Computed values

With r²SCAN, we obtain for Cs4Au3As (space group Pmm2, no. 25) a theoretical energy gap of 0.0 eV.
With HSE, we obtain for CsDyMgSe3 (space group Cmcm, no. 63) (remark: 4f levels left out) a theoretical energy gap of 3.3 eV.
Calculations on CuAu-ordered GaAs0.5P0.5 with DSH yield a theoretical energy gap of 2.0 eV. As measured, GaAs0.5P0.5 (alloy, F-43m) has a band gap of 2.05 eV.
Calculations on ZrTi2O (space group Imma) with r2SCAN+D3(BJ)-ATM yield a theoretical energy gap of 0.0 eV.
Calculations on CASN (space group P2_1, no. 4) with HSE yield a theoretical energy gap of 4.7 eV. As measured, CaAlSiN3 (Cmc21) has an optical gap of 5.3 eV (powder, absorption edge, approximate, diffuse reflection).
With r2SCAN+rVV10, we obtain for C6H2Cl4 (space group P2_1/c, no. 14) a theoretical energy gap of 3.8 eV.
With HSE, we obtain for Sm2SiO4Te (space group Pbcm, no. 57) (remark: 4f levels left out) a theoretical energy gap of 2.8 eV.
With r²SCAN, we obtain for Ni3PtGa4 (space group R3, no. 146) a theoretical energy gap of 0.0 eV.